* hexagonal ScIr3B2 (#191): PBEsol unit cell volume (6 atoms) 76.23 Å³
* rhombohedral CGeSi3 (#160): GFN1-xTB (tight binding) conventional cell volume (hexagonal axes) 536.7 Å³, number of atoms in the cell 30, volume per atom 17.89 Å³
* filled skutterudite LaCo4P12: r2SCAN unit-cell volume 475.0 Å³, number of formula units Z 2
* orthorhombic La2HfO5 (#62): HSE06 cell volume (Z = 4) 495.4 Å³, volume per atom 15.48 Å³
* rock-salt YP: MACE-MPA-0 (machine-learned potential) unit cell volume 182.2 Å³, number of formula units Z 4, volume per atom 22.78 Å³
* tetragonal Y4In3GaAl8 (#139): r2SCAN volume of the conventional unit cell 653.0 Å³, number of formula units Z 2
* tetragonal GaAl4N2As3 (#119): r2SCAN unit cell volume 336.9 Å³, number of atoms in the cell 20
* rhombohedral GaAlNSb (#160): PBEsol cell volume (hexagonal axes, Z = 3) 219.4 Å³
* D019 MoIr3: r2SCAN volume of the unit cell 115.1 Å³, number of atoms in the cell 8, volume per atom 14.38 Å³
* MgZnO2 (Pmmn): rigid-ion Morse (force field) cell volume 74.30 Å³, number of formula units Z 2
* trigonal HfVS3Te (#156): r²SCAN+rVV10 cell volume (Z = 1) 135.7 Å³
* La3Ce (Pm-3m): r²SCAN+SOC volume of the unit cell (Z = 1) 136.4 Å³